First-principles data

When Ba2MoO5 [Pna21] is calculated with r2SCAN, the hydrostatic piezoelectric coefficient is 30.4 pC/N, the least principal strain coefficient in a field along the polar axis is -15.7 pC/N, the largest piezoelectric shear coefficient is 34.0 pC/N and the largest coupling of a shear thickness vibration is 9.8 %. When Mg3HgTe4 [P-43m] is calculated with r2SCAN+rVV10, the hydrostatic piezoelectric coefficient is 0.0 pC/N, the largest piezoelectric shear coefficient is 7.23 pC/N and the largest coupling of a shear thickness vibration is 1.1 %. When orthorhombic SrGaAsTe [Cmc21] is calculated with r2SCAN, the hydrostatic piezoelectric coefficient is 9.7 pC/N, the least principal strain coefficient in a field along the polar axis is -3.4 pC/N, the largest piezoelectric shear coefficient is 14.8 pC/N and the largest coupling of a shear thickness vibration is 3.5 %.